tetragonal Sr2CaPt2 in P4/mbm was studied in r2SCAN, where its absorption of a small sphere in water (400 to 700 nm) equals 21 μm²/μm³ and its absorption of a small sphere in water (700 to 1350 nm) equals 7.2 μm²/μm³. Within r2SCAN, monoclinic Cu3Ag in P2_1/m is found to have an absorption of a small sphere in water (400 to 700 nm) of 31 μm²/μm³ and an absorption of a small sphere in water (700 to 1350 nm) of 0.81 μm²/μm³. Ca3Pd3Al8 in C2/m was studied in r2SCAN, where its absorption of a small sphere in water (400 to 700 nm) equals 16 μm²/μm³ and its absorption of a small sphere in water (700 to 1350 nm) equals 4.1 μm²/μm³. tetragonal SrPtZn6 in P4/mmm was studied in r2SCAN, where its absorption of a small sphere in water (400 to 700 nm) equals 19 μm²/μm³ and its absorption of a small sphere in water (700 to 1350 nm) equals 3.1 μm²/μm³. Within r2SCAN, LaNiAl in Pnma is found to have an absorption of a small sphere in water (400 to 700 nm) of 13 μm²/μm³ and an absorption of a small sphere in water (700 to 1350 nm) of 4.2 μm²/μm³. tetragonal Y2MgPt3Ga4 in P-4m2 was studied in r2SCAN, where its absorption of a small sphere in water (400 to 700 nm) equals 25 μm²/μm³ and its absorption of a small sphere in water (700 to 1350 nm) equals 5.2 μm²/μm³. Within r2SCAN, La2MgPt3P4 in P-4m2 is found to have an absorption of a small sphere in water (400 to 700 nm) of 14 μm²/μm³ and an absorption of a small sphere in water (700 to 1350 nm) of 7.0 μm²/μm³. orthorhombic Pd3ZnB in Cmmm was studied in r2SCAN, where its absorption of a small sphere in water (400 to 700 nm) equals 18 μm²/μm³ and its absorption of a small sphere in water (700 to 1350 nm) equals 6.7 μm²/μm³.